At the r2SCAN+U level, BaMn2VO4(AsO4) (Ibca) shows a unit cell volume (104 atoms) of 1375 Å³.